DFT results

r2SCAN predicts that La3Ti4O12 (space group Amm2, No. 38) has a unit-cell volume (Z = 2) of 470.8 Å³.